* Cs2CdSnSe4 (I-42m): r2SCAN+rVV10 shifted to the HSE06 gap theoretical absorption edge offset above Eg 0.04 eV, optical absorption edge at 10 μm⁻¹ (direct transitions only) 3.26 eV, linear absorption coefficient (direct transitions, 589 nm) 0.00 per μm, ideal solar cell efficiency for a 0.5 μm thick absorber with direct absorption only 8.3 %
* Sr2PdCu3As4 (P-4m2): r2SCAN meta-GGA optical absorption per unit volume of a small spherical particle in water between 400 and 700 nm 23 μm²/μm³, optical absorption per unit volume of a small spherical particle in water between 700 and 1350 nm 8.9 μm²/μm³
* Ti₂NbV (F-43m): r2SCAN meta-GGA color coordinate L* 75, a* coordinate in CIELAB color space 1, CIELAB yellow-blue coordinate b* -1, chroma C* 1
* Mg₂ScNbO₆ (R3): r2SCAN meta-GGA static dielectric constant κ 19.5